DFT results

[r²SCAN] Sc4AsTe3(201) surface (space group Cmmm): r2SCAN E_ads(NH3, molecular) = -1.03 eV
[r²SCAN] Zr2CdIn3(131) surface (space group Cmmm): r2SCAN E_ads(NH3, molecular) = -1.08 eV
[r²SCAN] Li3AgZn(112) surface (space group P2_1/m): r2SCAN E_ads(NH3, molecular) = -0.73 eV